Simulation summary

We ran r²SCAN on Zr₄Ge₃Si [Pm, No. 6] and found that its imaginary part of the dielectric constant due to interband transitions at 3 eV is 14 and its imaginary part of the dielectric constant due to interband transitions at 5 eV is 12.
When YPSe₃S [P1̄, No. 2] is calculated with r2SCAN+rVV10, the Bader partial charge averaged over Y sites is 1.98 e, the Bader partial charge averaged over P sites is 0.74 e, the Bader partial charge averaged over Se sites is -0.60 e and the Bader partial charge averaged over S sites is -0.91 e.
When Mg₂Al₃CrS₈ [R3̄m, No. 166] is calculated with r²SCAN, the ΔE_hull is 12 meV atom⁻¹, the atomisation energy per atom is 4.30 eV atom⁻¹ and the volumetric mass density is 2.76 g/cm³.
We ran r2SCAN+U, scaled to measurement on SrPdTeO₆ [P312, No. 149] (ion: Mn2+, site: Sr) and found that its photoluminescence (PL) emission energy of divalent manganese from r2SCAN with a Hubbard U correction is 2.67 eV.
When CaRh₅ [P6/mmm, No. 191] is calculated with PET-OMat-S (machine-learned potential), the V/N is 17.2 Å^3/atom.
We ran HSE06 on MgFeF₆ [P1̄, No. 2] and found that its highest Fe on-site moment magnitude within atom-centered spheres is 3.30 Bohr magnetons and its highest F on-site moment magnitude within atom-centered spheres is 0.14 Bohr magnetons.
We ran r²SCAN on YAgF₄ [P4/mmm, No. 123] and found that its formation energy is -3.34 eV atom⁻¹.
We ran r²SCAN on Mg₂In₈Al [P4/mmm, No. 123] and found that its energy width ΔE of the hyperbolic window is 0.00 eV and its average interband ε₂ between 800 and 2500 nm is 81.
When EuCd₂I₆ [R3̄m, No. 166] is calculated with r2SCAN+rVV10 shifted to the HSE06 gap, the n_⊥c (λ = 589 nm) is 2.20 and the refractive index along the c axis at 589 nm is 2.09.
We ran HSE06 on MnPdO₄ [P2₁2₁2, No. 18] and found that its spin-alignment-induced bandgap narrowing in HSE06 is 0.31 eV and its HSE06 band gap E_g for ferromagnetic ordering is 1.56 eV.
We ran r²SCAN on a-Ta₀.₆₉Ti₀.₂₁Zr₀.₁ (remark: a learned potential made the glass; some cells are partly ordered) and found that its harmonic heat capacity at 500 K is 0.171 J/g·K and its harmonic heat capacity at 600 K is 0.171 J/g·K.
When PtPd₂Li [P4/mmm, No. 123] is calculated with PBEsol, the bulk resistivity at room temperature is 10.6 uOhm cm.